First-principles data

* Al1 C2 Se1 Ti4 (P-6m2, No. 187): PBEsol+DMFT electronic heat capacity coefficient 5.152 mJ/(mol K²)
* MoSe2 (P-3m1): PBEsol+DMFT electronic heat capacity coefficient 2.634 mJ/(mol K²)
* ordered W0.5Mo0.5 (P21/m, No. 11): PBEsol+DMFT electronic heat capacity coefficient 1.256 mJ/(mol K²)
* In1 Ni4 Sb1 (F-43m, No. 216): PBEsol+DMFT electronic heat capacity coefficient 9.750 mJ/(mol K²)
* Cd1 Ni3 (Pmm2, No. 25): PBEsol+DMFT electronic heat capacity coefficient 35.012 mJ/(mol K²)
* MnFe4Co4Ni (P4mm), -1.5% uniaxial strain along [110]: PBEsol+DMFT electronic heat capacity coefficient 124.9 mJ/(mol K²)
* Nb1 O3 Pb1 (Pm-3m, No. 221): PBEsol+DMFT electronic heat capacity coefficient 5.730 mJ/(mol K²)
* O6 Sr2 Ti1 W1 (C2/m, No. 12): PBEsol+DMFT electronic heat capacity coefficient 8.28 mJ/(mol K²)
* TaMn (Pm-3m): PBEsol+DMFT electronic heat capacity coefficient 1.352 mJ/(mol K²)
* Co4 Ni1 (Immm, No. 71): PBEsol+DMFT electronic heat capacity coefficient 78.25 mJ/(mol K²)
* Fe2AlB2 (Cmmm), +3.6% uniaxial strain along [100]: PBEsol+DMFT electronic heat capacity coefficient 32.145 mJ/(mol K²)
* Ir2 Ru1 Si2 (P-3m1, No. 164): PBEsol+DMFT electronic heat capacity coefficient 7.465 mJ/(mol K²)
* tetragonal dimolybdenum nitride (Mo2N): PBEsol+DMFT electronic heat capacity coefficient 5.778 mJ/(mol K²)
* Al2 Fe1 O1 Zr4 (P-3m1, No. 164): PBEsol+DMFT electronic heat capacity coefficient 11.720 mJ/(mol K²)
* GaFe (Pm-3m): PBEsol+DMFT electronic heat capacity coefficient 13.782 mJ/(mol K²)
* Nb3 W5 (Im-3m, No. 229), in the unit cell of V3W5: PBEsol+DMFT electronic heat capacity coefficient 8.368 mJ/(mol K²)